DFT results

compound, symmetry, system, functional, remark, result
In6P2AsSb3, P3m1, -, r2SCAN, -, density 5.347 g/cm³; mean distance to the nearest neighbour 2.673 Å; lattice constant a 4.431 Å; lattice constant c 21.76 Å; mean distance from the In site to its 4 nearest neighbours 2.718 Å
CdGa4P4S, "R3m, no. 160", -, "the study of doping limits (r2SCAN, against HSE06's band edges)", -, n-type doping limit below the conduction-band bottom 0.431 eV; p-type doping limit above the valence-band top 0.14 eV
C3H12NNaO8P2, "P-1, no. 2", "S_{O} center, chemical potentials from equilibrium with the compound's decomposition products, position 2i, (x, y, z) = (0.36, 0.3, 0.97)", r2SCAN+rVV10 with HSE06 band edges, further charges may be stable, formation energy with Fermi level at valence band top (charge +1) -0.90 eV
Ga2Ti2O7, P21/c, -, r2SCAN, -, shear modulus 29.8 GPa; Young's modulus 80.2 GPa; Poisson ratio 0.35; density 4.18 g/cm³; hydrostatic bulk modulus 73.1 GPa; universal anisotropy index 6.9
Cd2GeSiAs4, "I-4, no. 82", -, r2SCAN+rVV10, -, elastic constant (C11) 101 GPa; elastic constant (C12) 50.7 GPa; elastic constant (C13) 54.4 GPa; elastic constant (C33) 86.2 GPa; elastic constant (C44) 44.7 GPa; elastic constant (C66) 41.5 GPa
VFeAs2, "Pmn21, no. 31", -, r2SCAN, -, elastic constant (C44) 94.5 GPa; elastic constant (C55) 84.7 GPa; elastic constant (C66) 124 GPa
NaPu(HF2)2F2, P21/c, -, r2SCAN+U, -, "electrons per atom (filled shells, Pu 6d) 0.9; band centre from the valence band top (filled shells, Pu 6d) -6.02 eV; electrons per atom (filled shells, Pu 5f) 5.2; band centre from the valence band top (filled shells, Pu 5f) -0.62 eV; electrons per atom (filled shells, H 1s) 0.3; band centre from the valence band top (filled shells, H 1s) -9.64 eV"
MnFeF5, "C2/c, no. 15", -, r2SCAN+U, -, "rms displacement at 298 K (Mn, a) 0.093 Å; rms displacement at 298 K (Mn, b) 0.096 Å; rms displacement at 298 K (Mn, c) 0.135 Å; rms displacement at 298 K (Fe, a) 0.080 Å; rms displacement at 298 K (Fe, b) 0.090 Å; rms displacement at 298 K (Fe, c) 0.091 Å"
amorphous Te57As25Se18, -, -, r2SCAN+rVV10, a learned potential made the glass, harmonic heat capacity (100 K) 0.187 J/(g K); harmonic heat capacity (150 K) 0.211 J/(g K); harmonic heat capacity (200 K) 0.221 J/(g K); harmonic heat capacity (250 K) 0.226 J/(g K); harmonic heat capacity (300 K) 0.229 J/(g K); harmonic heat capacity (400 K) 0.232 J/(g K)
Ti2FeSi2, "C2/m, no. 12", -, r2SCAN, "metallic, and in good metals electrons carry most of the heat", bulk over shear modulus 1.51; longitudinal sound speed 7.54 km/s; transverse sound speed 4.47 km/s; mean sound speed 4.96 km/s; Debye temperature 613 K; minimum lattice thermal conductivity 1.6 W/(m K)
film of a-La0.9Be0.1O0.88N0.38 on GaN, -, -, r2SCAN with hybrid band edges, a learned potential made the glass; this method failed a lab check: barrier for electrons, electron barrier 0.922 eV
Ca2PtSi3, "P6/mmm, no. 191", -, r2SCAN, -, formation energy -0.85 eV/atom
CaZnGa, "P-6m2, no. 187", -, r2SCAN, -, mean Bader charge (Ca) 1.36 e; mean Bader charge (Zn) -0.53 e; mean Bader charge (Ga) -0.83 e
La2PtAu3Sn4, "P-4m2, no. 115", -, r2SCAN, -, computed band gap 0.00 eV
Heusler Fe2MnGe, -, -, r2SCAN, -, interband ε2 (0.5 eV) 52; interband ε2 (0.75 eV) 42; interband ε2 (1 eV) 39; interband ε2 (1.25 eV) 36; interband ε2 (1.5 eV) 29; interband ε2 (2 eV) 24
Ta2Sn2S7Se, P3m1, -0.75% uniaxial strain along [11-20], r2SCAN+D3(BJ), -, lattice constant a 3.529 Å; lattice constant c 23.96 Å; density 5.828 g/cm³; mean distance to the nearest neighbour 2.519 Å; shortest distance from S to its first shell of neighbours 2.484 Å; longest distance from S to its first shell of neighbours 2.540 Å